Calculated properties

According to DFT-PBEsol, Cs2AuBr in R-3m has a unit-cell volume (hexagonal axes) of 549.2 Å³, a number of atoms in the cell of 12 and a volume per atom of 45.77 Å³.
At the HSEsol level, InBr in Cmcm shows a unit cell volume (8 atoms) of 247.8 Å³ and a volume per atom of 30.98 Å³.
At the DFT-r2SCAN level, MgHf2N3 in C2/m shows a unit cell volume of 270.0 Å³, a number of formula units Z of 4 and a volume per atom of 11.25 Å³.
According to r2SCAN+SOC, Cs2RbMg3H9 in R-3m has a cell volume (hexagonal axes) of 725.8 Å³ and a number of formula units Z of 3.
According to mBEEF, LaSc2ZnN in P4/mmm has a unit-cell volume (Z = 1) of 101.2 Å³ and a volume per atom of 20.24 Å³.
According to r2SCAN+rVV10, silicon monophosphide in R3m has a unit-cell volume (hexagonal axes, 12 atoms) of 246.7 Å³.
At the DFT-r2SCAN level, VNi6Al in Fm-3m shows a unit-cell volume (Z = 4) of 347.8 Å³ and a volume per atom of 10.87 Å³.
According to DFT-r2SCAN, BaNb3O7N in Cm has a conventional cell volume of 722.4 Å³ and a number of formula units Z of 4.